Computed values

## Ir2 Mn1 in Cmmm
PBEsol results
remark: without LO-TO splitting
highest optical phonon frequency at Γ: 227 cm^-1

## Be2 Ge1 P4 Sn1 in I-4, ε_biax = -1.5% in the (001) plane
HSE06 results
remark: without LO-TO splitting
highest optical phonon frequency at Γ: 627 cm^-1

## rock-salt TiN in Fm-3m
r²SCAN results
remark: without LO-TO splitting
highest optical phonon frequency at Γ: 520 cm^-1

## O8 P2 Sr1 Ti1 in C2/m
r²SCAN results
remark: without LO-TO splitting
highest optical phonon frequency at Γ: 1197 cm^-1